First-principles data

Calculations on Ag4 Ca1 P2 (space group R$\bar{3}$m) with PBEsol yield an electronic density of states near the Fermi level (within about 0.2 eV) of 0.111 states/eV per atom, a G$_{VRH}$ of 24.94 GPa, an isotropic Young's modulus in the Voigt–Reuss–Hill (VRH) scheme of 67.93 GPa, an elastic stiffness c11 of 147.3 GPa, an elastic stiffness c12 of 88.06 GPa and an elastic stiffness c13 of 49.13 GPa. With PBEsol, we obtain for Al1 Co1 Cu1 Ru1 (space group P4mm) (+6.75% shear strain between [001] and [110]) an electronic density of states near the Fermi level (within about 0.2 eV) of 1.177 states/eV per atom, an average Fermi velocity of 2.545 10⁵ m/s, a degree of spin polarisation around E$_F$ of -39.39 %, a highest spin moment of any atom of 1.057 μB, a strain-induced change in total energy of 26.13 meV per atom and a shear stress of 10.28 GPa. With PBEsol, we obtain for Mo5Ni2 (space group C2/m) an electronic density of states near the Fermi level (within about 0.2 eV) of 0.827 states/eV per atom. With LDA, we obtain for Mg2HfZrAu4 (space group P4/mmm) (on the lattice of Mg2HfZrRh4) an electronic density of states near the Fermi level (within about 0.2 eV) of 0.411 states/eV per atom. With HSE06, we obtain for a (11-20) film of Pt2Al3 (about 8 Å thick, with Ge for the outermost Al) an electronic density of states near the Fermi level (within about 0.2 eV) of 0.239 states/eV per atom. Calculations on Au8 Ni1 (space group I4/mmm) (+2% uniaxial strain along [100], other dimensions held) with BEEF-vdW yield an electronic density of states near the Fermi level (within about 0.2 eV) of 0.383 states/eV per atom. Calculations on Bi1 In4 N1 P2 (space group P3m1) with TM (remark: doubtful) yield an electronic density of states near the Fermi level (within about 0.2 eV) of 0.212 states/eV per atom. With r2SCAN, we obtain for Nb8 Rh1 (space group I4/mmm) an electronic density of states near the Fermi level (within about 0.2 eV) of 0.844 states/eV per atom.